rock-salt ScN in Fm-3m, no spin / DFT (r2SCAN) / ρ: 4.30 g/cc / E_coh per atom: 6.59 eV per atom [experiment: ScN (B1, Fm-3m): density 4.21 g/cm³; ScN (rock-salt, Fm-3m): cohesive energy 6.7 eV per atom]